## Al4P2AsSb (R3m, rhombohedral), at 2 GPa
PBEsol results
lowest ω_opt(Γ) (< 0 if imaginary): 46.04 1/cm
average κL at room temperature: 19.97 W/mK
κL perpendicular to c at room temperature: 25.33 W/mK
average lattice thermal conductivity of the isotopically pure crystal at room temperature: 20.09 W/mK